Calculated properties

Calculations on Mo2RuNi intermetallic in Pmmm, no. 47 with MACE-MPA-0 (machine-learned potential) yield a B0 of 241 GPa.